First-principles data

Sr6SnO8 [Fm-3m] (T = 600 K) was studied in DFT (r2SCAN), where its 3rd-order/2nd-order force ratio in percent for thermal displacements with classical statistics equals 25, its four-phonon scattering as a percentage of all scattering of heat-carrying phonons equals 11 and its Wigner coherence term as a percentage of total κL equals 16.